Computed values

1. Sb3Se2 (space group R-3m): SevenNet-l3i5 (machine-learned potential) lowest optical phonon at the zone centre (negative if imaginary) -33.78 cm⁻¹
2. Mg3NSb (space group Pm-3m): DFT (PBEsol) lowest optical phonon at the zone centre (negative if imaginary) 152.5 cm⁻¹, mean lattice thermal conductivity at 300 K 8.285 W/(m K), mean lattice thermal conductivity at 300 K with a single isotope of each element 8.500 W/(m K)
3. KGaO2 (space group P63/mmc): DFT (PBEsol) lowest optical phonon at the zone centre (negative if imaginary) 66.44 cm⁻¹, mean electronic relative permittivity 3.771, long-wavelength refractive index (mean over directions) 1.942, birefringence (extraordinary less ordinary index) -0.105
4. SrPt3Ga4 (space group P4/mmm): PET-OMAD-S (machine-learned potential) lowest optical phonon at the zone centre (negative if imaginary) 54.47 cm⁻¹